1. Mg3Zn3S4Te2 in P3m1: r2SCAN+SOC unit cell volume 290.5 Å³, number of atoms in the cell 12, volume per atom 24.21 Å³
2. MgNi₄O₅(O₂)₂ in P2/c: r2SCAN+U volume of the unit cell 354.5 Å³, number of formula units Z 2
3. ordered In₀.₄Ga₀.₂Al₀.₄Sb in I4̄m2: r2SCAN meta-GGA cell volume 631.6 Å³, number of atoms in the cell 20
4. hafnium diselenide in P6₃/mmc: PBE+D3(BJ) unit cell volume (Z = 2) 144.8 Å³
5. Ba₂₆TmO₂₆N in I4mm: r2SCAN0 volume of the unit cell 2243 Å³, number of formula units Z 2
6. Mg₂Zn₃Se₅ in R3m: AM05 unit cell volume (hexagonal axes) 744.2 Å³, number of formula units Z 3
7. SnGeS2 in P4/mmm: DFT (PBEsol) unit cell volume 85.65 Å³, number of formula units Z 1, volume per atom 21.41 Å³
8. Nb3Mo3GaGe in R3: PET-OMAD-S (machine-learned potential) unit cell volume (hexagonal axes, 24 atoms) 377.2 Å³
9. PbZn2PAs in P4mm: DFT (PBE) cell volume V (5 atoms) 120.7 Å³, volume per atom 24.14 Å³
10. TiMoN₂ in P6̄m2: DFT (PBE) conventional cell volume (Z = 1) 39.29 Å³, volume per atom 9.822 Å³
11. Ir2In2Ga in Immm: r2SCAN meta-GGA unit-cell volume 178.7 Å³, number of formula units Z 2, volume per atom 17.87 Å³
12. Ca5Ir2 in C2/c: r2SCAN meta-GGA cell volume (Z = 4) 766.6 Å³, volume per atom 27.38 Å³